1. Ba2La2NiTe2O12 (R-3, #148), T = 600 K: r2SCAN+U frequency below which heat is carried in 100 nm grains (50%) 53 cm-1, frequency below which heat is carried in 100 nm grains (90%) 177 cm-1